crystal	space group	method	remark	magnetic moment [μB/formula unit]
B2 TmCd	-	GGA-PBEsol	other calculations of this phase find no net moment	1.27
CoFCl	#11	HISS	another spin order may be lower	3.0
Sc3Te2Se2	#12	r²SCAN+rVV10	-	0.00
CrNi3	#166	GGA-PBEsol	another spin order may be lower	1.00
TaCl3	C2/m	revPBE	it relaxed far from the starting structure	0.00
Rb2PdICl5	#107	r²SCAN+rVV10	-	0.00
CsBiO2	#15	vdW-DF-cx	-	0.00
MoFeGa	#189	r2SCAN meta-GGA	-	0.00